Sr2Pd4InSi3 (P-4m2, No. 115)
functional: r2SCAN meta-GGA
mean net atomic charge of Sr from Bader analysis: 1.40 e
mean net atomic charge of Pd from Bader analysis: -0.89 e
mean net atomic charge of In from Bader analysis: 0.39 e
mean net atomic charge of Si from Bader analysis: 0.12 e